Computed values

Ca$_2$BiCl (R$\bar{3}$m, rhombohedral) by GGA-PBEsol => lowest q = 0 optical phonon frequency ν$_{opt}$ (minus sign if imaginary) 44.73 cm⁻¹
Pt$_2$Ge (P6$_3$/mmc, hexagonal) by GGA-PBEsol => lowest q = 0 optical phonon frequency ν$_{opt}$ (minus sign if imaginary) -114.4 cm⁻¹
Cu$_3$Ir$_4$Sn$_2$ (P$\bar{3}$m1, trigonal), at the lattice parameters of Cu$_3$Ir$_4$Ge$_2$ by GGA-PBEsol => lowest q = 0 optical phonon frequency ν$_{opt}$ (minus sign if imaginary) 73.45 cm⁻¹
Ir$_2$AgZn$_3$ (Cmmm, orthorhombic) by GGA-PBEsol => lowest q = 0 optical phonon frequency ν$_{opt}$ (minus sign if imaginary) 52.70 cm⁻¹
ZnIn2Se4 (R3m) by SevenNet-0+D3(BJ) (machine-learned potential) => lowest q = 0 optical phonon frequency ν$_{opt}$ (minus sign if imaginary) 15.87 cm⁻¹
bromosilane (Cmc2$_1$, orthorhombic), at a pressure of 1 GPa by DFT-LDA => lowest q = 0 optical phonon frequency ν$_{opt}$ (minus sign if imaginary) 53.29 cm⁻¹
Nb$_2$Co (I4/mcm, tetragonal) by optB88-vdW => lowest q = 0 optical phonon frequency ν$_{opt}$ (minus sign if imaginary) 132.1 cm⁻¹
L21 TiFe$_2$Sn, shear strain of +1.8% between the [001] and [110] directions by MACE-MPA-0 (machine-learned potential) => lowest q = 0 optical phonon frequency ν$_{opt}$ (minus sign if imaginary) 223.6 cm⁻¹
Hf$_2$Nb$_5$ (R$\bar{3}$m, rhombohedral) by MACE-MPA-0 (machine-learned potential) => lowest q = 0 optical phonon frequency ν$_{opt}$ (minus sign if imaginary) 53.22 cm⁻¹
HfAu4Zn (Cmmm) by GGA-PBEsol => lowest q = 0 optical phonon frequency ν$_{opt}$ (minus sign if imaginary) 23.64 cm⁻¹, electron-phonon coupling constant λ 0.385, electronic mean free path at room temperature 8.575 nm
MgNb$_2$Ru$_3$ (P4/mmm, tetragonal) by r²SCAN => lowest q = 0 optical phonon frequency ν$_{opt}$ (minus sign if imaginary) 96.16 cm⁻¹
Al$_5$N$_2$As$_3$ (R3m, rhombohedral) by PET-MAD-S 1.6 (machine-learned potential) => lowest q = 0 optical phonon frequency ν$_{opt}$ (minus sign if imaginary) 57.67 cm⁻¹